Simulation summary

crystal; space group; case; functional; remark; result
P21/m HfSe3(001) on P4/nmm SnO(001); -; -; r2SCAN+rVV10; -; "work of separation 0.26 J/m²; shortest distance across 3.92 Å; interface dipole 0.42 eV"
triclinic Na₃H₅Se₄O₁₆; P-1; hole-type charge carriers; r2SCAN + SOC; The holes are so heavy that they may hop rather than move in bands, which the calculation assumes; "Seebeck coefficient at 900 K (doping 1e+18 per cm³) 885 μV/K; Seebeck coefficient at 900 K (doping 1e+19 per cm³) 687 μV/K; Seebeck coefficient at 900 K (doping 1e+20 per cm³) 489 μV/K; Seebeck coefficient at 900 K (doping 1e+21 per cm³) 290 μV/K"
As8Se9; R-3m; -; r2SCAN+rVV10; -; "interband ε2 (0.5 eV) 11; interband ε2 (0.75 eV) 8.1; interband ε2 (1 eV) 13; interband ε2 (1.25 eV) 21; interband ε2 (1.5 eV) 26; interband ε2 (2 eV) 38"
Pb2ZrTiO6; P4mm; -; r²SCAN; -; "energy above hull 37 meV/atom; cohesive energy 5.91 eV/atom; density 7.88 g/cm³; formation energy with spin-orbit coupling -2.543 eV/atom"
trigonal RhNaRbCl₆; P312; -; HSE; -; sizes of the largest moments within atomic spheres (Rh) 0.68 μB
rhombohedral MnCd₃Te₄; R3m; alternating spin-up and spin-down (10-10) planes; LDA; -; largest spin moment on one atom 4.347 μB
orthorhombic GaW₅Ta₆; Immm; -; r²SCAN; -; "plasma frequency 4.37 eV; rms Fermi velocity 4.49 ×10⁵ m/s; resistivity times mean free path 12.3 ×10⁻¹⁶ Ω m²; lowest plasma frequency 4.10 eV; highest plasma frequency 4.67 eV; resistivity times mean free path along best axis 10.5 ×10⁻¹⁶ Ω m²"
tetragonal SnPt₂Hf₂; P4/mbm; -; r²SCAN; -; "mean Bader basin volume (Hf) 13.2 Å³; mean Bader basin volume (Pt) 23.3 Å³; mean Bader basin volume (Sn) 22.9 Å³"